DFT results

According to r2SCAN, Co$_6$Ge$_2$P (P$\bar{6}$2m, hexagonal) has a density of electronic states at ε$_F$ of 0.31 per eV per atom. At the r2SCAN level, Ge$_2$La$_2$Mn$_2$N (C2/m, monoclinic) shows a density of electronic states at ε$_F$ of 0.23 per eV per atom. At the r2SCAN level, Fe$_2$Rh$_3$Cu intermetallic (P$\bar{3}$m1, trigonal) shows a density of electronic states at ε$_F$ of 0.63 per eV per atom. At the r2SCAN level, Ag4BiF8 (R-3m) shows a density of electronic states at ε$_F$ of 0.44 per eV per atom. According to r2SCAN, CaCu2Sb2 (P4/nmm) has a density of electronic states at ε$_F$ of 0.25 per eV per atom. At the r2SCAN+rVV10 level, Au$_2$ClCs$_5$H (Cmcm, orthorhombic) shows a density of electronic states at ε$_F$ of 0.44 per eV per atom. According to r2SCAN, Nb$_5$Rh$_6$Sn intermetallic (Cmmm, orthorhombic) has a density of electronic states at ε$_F$ of 0.78 per eV per atom. According to r2SCAN, Lu$_6$Ni$_2$Sn intermetallic (Immm, orthorhombic) has a density of electronic states at ε$_F$ of 0.65 per eV per atom.